* ReCaLi₃N₃ in R3̄: r²SCAN energy above hull (E_hull) 0.0 meV/atom, E_coh 4.39 eV atom⁻¹, theoretical density 5.19 g/cc, ΔE_f with SOC -0.794 eV atom⁻¹